First-principles data

Calculations on tetragonal Fe₂KAs₂ (No. 139) with PET-OMat-S (machine-learned potential) yield a volume of the conventional unit cell of 199.6 Å³ and a number of atoms in the cell of 10.
With SevenNet-l3i5 (machine-learned potential), we obtain for BaPd2Ga (R-3m) a unit cell volume (hexagonal axes) of 294.2 Å³ and a number of atoms in the cell of 12.
Calculations on monoclinic ScLu₁₅O₂₄ (No. 5) with DFT-r2SCAN yield a cell volume V of 1102 Å³ and a number of formula units Z of 2.
With DFT-PBEsol, we obtain for NiAs-type titanium monoantimonide a cell volume of 85.22 Å³ and a number of atoms in the cell of 4.